According to hybrid DFT (HSE06), RuTi3CN (space group Amm2) has a unit-cell volume (12 atoms) of 144.4 Å³. According to r²SCAN+rVV10, Ag3SbSe4 (space group I-42m) has a unit cell volume of 434.1 Å³ and a number of formula units Z of 2.